Computed values

cubic Ra2CmOsO6 (Fm-3m, No. 225) by DFT (r2SCAN) -> site moments (Cm) 6.26 μB, site moments (Os) -1.34 μB, site moments (O) -0.10 μB
orthorhombic Co5Fe2Si (Pbam, No. 55) by DFT (r2SCAN) -> site moments (Fe) 2.97 μB, site moments (Si) -0.08 μB
monoclinic UCa2K3S6 (C2/m, No. 12) by r2SCAN+rVV10 -> site moments (U) 1.20 μB
tetragonal PuCaNa2F8 (I-4m2, No. 119) by r2SCAN+U -> site moments (Pu) 3.58 μB
tetragonal HgCuRb2F6 (I4/mmm, No. 139) by DFT (r2SCAN) -> site moments (Cu) 0.75 μB
orthorhombic CuIrNi14 (Amm2, No. 38) by DFT (r2SCAN) -> site moments (Ir) 0.59 μB, site moments (Cu) 0.05 μB
RbMnSeCl6 (P1) by r2SCAN+U+rVV10 -> site moments (Mn) 3.73 μB
monoclinic IrMn2Br8 (C2/m, No. 12) by r2SCAN+U+rVV10 -> site moments (Mn) 4.46 μB, site moments (Ir) -0.36 μB
cubic Fe16U6Si7C (Fm-3m, No. 225) by DFT (r2SCAN) -> site moments (U) -1.78 μB, site moments (C) 0.27 μB
triclinic C26H20MnN10O4S2 (P-1, No. 2) by r2SCAN+rVV10 -> site moments (Mn) 4.13 μB
orthorhombic MnNaKS3 (Cmcm, No. 63) by r2SCAN+rVV10 -> site moments (Mn) 2.87 μB
tetragonal Eu4Sb2O (I4/mmm, No. 139) by r2SCAN+rVV10 -> site moments (Sb) -0.12 μB, site moments (O) -0.11 μB
orthorhombic GaCo5 (Cmmm, No. 65) by DFT (r2SCAN) -> site moments (Ga) -0.04 μB
rhombohedral Fe4MnVSi2 (R-3m, No. 166) by DFT (r2SCAN) -> site moments (V) -0.03 μB, site moments (Mn) 3.01 μB
cubic ReKCl6 (F-43m, No. 216) by r2SCAN+rVV10 -> site moments (Re) 1.24 μB
monoclinic RhFe4 (C2/m, No. 12) by DFT (r2SCAN) -> site moments (Rh) 1.01 μB
monoclinic Zr2UTl2Se6 (C2/m, No. 12) by r2SCAN+rVV10 -> site moments (U) 2.41 μB, site moments (Zr) 0.26 μB
CuMg2Ta2O8 (C2/c) by r2SCAN+U -> site moments (Cu) 0.76 μB
tetragonal InRhSr2Ba (P4/mmm, No. 123) by DFT (r2SCAN) -> site moments (Ba) 0.16 μB, site moments (Rh) 0.08 μB
cubic VHfBa2S6 (Fm-3m, No. 225) by DFT (r2SCAN) -> site moments (V) 1.16 μB, site moments (S) -0.05 μB
monoclinic NpCu2Cl6 (P2_1/c, No. 14) by r2SCAN+U+rVV10 -> site moments (Np) 2.89 μB
PbPa2NpO8 (I-4m2) by DFT (r2SCAN) -> site moments (Np) 2.67 μB
hexagonal ZnCo3Nb2 (P6_3/mmc, No. 194) by DFT (r2SCAN) -> site moments (Nb) 0.45 μB, site moments (Co) 1.89 μB
K3GdV2O8 (P21/m) by DFT (r2SCAN) -> site moments (Gd) 6.86 μB